tetragonal Sr2HfNbO6 (space group No. 123)
functional: MACE-MPA-0 (machine-learned potential)
unit cell volume (10 atoms): 139.3 Å³

rhombohedral Li3InGe (space group No. 160)
functional: r2SCAN+rVV10
unit cell volume (hexagonal axes): 255.6 Å³
number of formula units Z: 3

tetragonal Hf2GeAs3 (space group No. 115)
functional: r2SCAN+rVV10
unit cell volume (Z = 1): 110.4 Å³

hexagonal TmPt2B (space group No. 180)
functional: DFT-r2SCAN
unit cell volume: 190.2 Å³
number of atoms in the cell: 12

monoclinic Bi2FeAlO6 (space group No. 7)
functional: DFT-r2SCAN
unit cell volume: 252.6 Å³
number of atoms in the cell: 20

tetragonal CaFe4P4 (space group No. 123)
functional: r2SCAN+rVV10
unit cell volume (Z = 1): 138.6 Å³
volume per atom: 15.40 Å³

Hf4TaSe8Te2 (space group P3m1)
functional: r2SCAN+rVV10
unit cell volume: 384.9 Å³
number of formula units Z: 1
volume per atom: 25.66 Å³

CsCl-type CaTl
functional: DFT (LDA)
unit cell volume: 52.83 Å³
number of atoms in the cell: 2
volume per atom: 26.42 Å³

zinc-blende ScN
functional: AFQMC
unit cell volume (Z = 4): 116.0 Å³

cubic Mg3NF3 (space group No. 221)
functional: DFT-PBE
unit cell volume (7 atoms): 78.80 Å³
volume per atom: 11.26 Å³

monoclinic NaNO3 (space group No. 13)
functional: DFT-r2SCAN
unit cell volume (Z = 2): 125.8 Å³

orthorhombic K2AgBaBr5 (space group No. 36)
functional: r2SCAN+rVV10
unit cell volume (Z = 4): 1202 Å³

tetragonal CsGaI4 (space group No. 85)
functional: r2SCAN+rVV10
unit cell volume (Z = 2): 511.0 Å³

In2Ga5P3As4 (space group R3m)
functional: DFT-r2SCAN
unit cell volume (hexagonal axes): 974.9 Å³
number of formula units Z: 3

tetragonal InGaN2 (space group No. 122)
functional: MACE-MPA-0 (machine-learned potential)
unit cell volume: 219.4 Å³
number of formula units Z: 4
volume per atom: 13.71 Å³

tetragonal Y6Ga2CN (space group No. 123)
functional: DFT-r2SCAN
unit cell volume: 220.6 Å³
number of formula units Z: 1

tetragonal La4Au2CuAgAl12 (space group No. 107)
functional: DFT-PBEsol
unit cell volume (40 atoms): 807.1 Å³

Hg2SnGeP4 (space group I-4)
functional: DFT-PBEsol
unit cell volume: 376.7 Å³
number of formula units Z: 2

orthorhombic Ta3Cu2AuZn6 (space group No. 65)
functional: DFT-HSE06
unit cell volume (Z = 2): 360.8 Å³

L12 TiNi3 (space group No. 221)
functional: PET-OMat-S (machine-learned potential)
unit cell volume (Z = 1): 46.66 Å³

beta-GaAlO3 (space group C2/m)
functional: DFT-PBE
unit cell volume (Z = 4): 204.5 Å³

tetragonal SrAg12 (space group No. 139)
functional: DFT-r2SCAN
unit cell volume: 503.9 Å³
number of formula units Z: 2
volume per atom: 19.38 Å³

triclinic C8H26Al2N4 (space group No. 2)
functional: rVV10
unit cell volume: 327.8 Å³
number of formula units Z: 1
volume per atom: 8.194 Å³

orthorhombic CdZn3SeTe3 (space group No. 25)
functional: MACE-MPA-0 (machine-learned potential)
unit cell volume (8 atoms): 238.3 Å³

orthorhombic W2NiB2 (space group No. 71)
functional: PET-OMAD-S (machine-learned potential)
unit cell volume (10 atoms): 101.8 Å³
volume per atom: 10.18 Å³

LaRuAl4 (space group Pmma)
functional: DFT-r2SCAN
unit cell volume (12 atoms): 231.0 Å³

delta-Y2S3
functional: RPBE
unit cell volume: 742.8 Å³
number of formula units Z: 6

HfTe3 (space group P21/m)
functional: vdW-DF3-opt2
unit cell volume (Z = 2): 228.5 Å³
volume per atom: 28.56 Å³

monoclinic CSi3 (space group No. 12)
functional: DFT-PBE
unit cell volume: 251.0 Å³
number of formula units Z: 4

hexagonal Hf6NiSb2 (space group No. 189)
functional: DFT-PBEsol
unit cell volume (Z = 1): 179.8 Å³
volume per atom: 19.97 Å³

trigonal Hg4BiSb7 (space group No. 156)
functional: MACE-MPA-0 (machine-learned potential)
unit cell volume: 382.2 Å³
number of atoms in the cell: 12

Eu9MgB20O41S2 (space group P63/m)
functional: r2SCAN+rVV10
unit cell volume: 1467 Å³
number of formula units Z: 2